| Formula | Space group | Method | Result |
|---|---|---|---|
| Y<sub>4</sub>RhIn | C2/c | r2SCAN | unit cell volume (Z = 4) 667.9 Å³; volume per atom 27.83 Å³ |
| Sr<sub>5</sub>O<sub>4</sub> | I4/m | r2SCAN | unit cell volume (18 atoms) 362.7 Å³; volume per atom 20.15 Å³ |
| PbNb<sub>2</sub>O<sub>2</sub>F<sub>8</sub> | P-1 | rev-vdW-DF2 | unit cell volume (Z = 1) 237.7 Å³ |
| BaPbF2Br2 | P4mm | r2SCAN | unit cell volume 142.9 Å³; number of formula units Z 1; volume per atom 23.81 Å³ |
| Hf4Ni4AlSn | P4/m | PBE | unit cell volume (10 atoms) 165.4 Å³ |
| CaZn(SO4)2 | C2/m | r2SCAN | unit cell volume 295.7 Å³; number of atoms in the cell 24; volume per atom 12.32 Å³ |
| Ba<sub>7</sub>O<sub>2</sub>(O<sub>2</sub>)<sub>5</sub> | Cmcm | r2SCAN | unit cell volume (Z = 4) 1373 Å³ |
| In<sub>2</sub>O<sub>3</sub> | R-3 | r2SCAN | unit cell volume (hexagonal axes) 405.9 Å³; number of atoms in the cell 30 |
| Ba<sub>24</sub>FeZr<sub>5</sub>O<sub>36</sub> | P1 | r2SCAN | unit cell volume 1205 Å³; number of formula units Z 1 |
| Cs2SrCoF6 | Fm-3m | r2SCAN+U | unit cell volume (40 atoms) 715.2 Å³ |
| Cr<sub>5</sub>MnSi<sub>2</sub> | P-4m2 | r2SCAN | unit cell volume (8 atoms) 92.56 Å³ |
| BaMnO<sub>2</sub> | P3<sub>1</sub>21 | r2SCAN | unit cell volume 207.5 Å³; number of formula units Z 3; volume per atom 17.29 Å³ |
| Ti<sub>2</sub>In<sub>2</sub>N | R-3m | PBEsol | unit cell volume (hexagonal axes) 242.2 Å³; number of atoms in the cell 15; volume per atom 16.15 Å³ |
| Sr2Cr3As2O2 | I4/mmm | r2SCAN | unit cell volume 306.2 Å³; number of atoms in the cell 18; volume per atom 17.01 Å³ |
| MgTi<sub>2</sub>Ir<sub>3</sub> | P4/mmm | HSE06 | unit cell volume (Z = 1) 89.53 Å³ |
| Th<sub>2</sub>SBr<sub>2</sub> | R-3m | r2SCAN+rVV10 | unit cell volume (hexagonal axes, 15 atoms) 426.8 Å³; volume per atom 28.45 Å³ |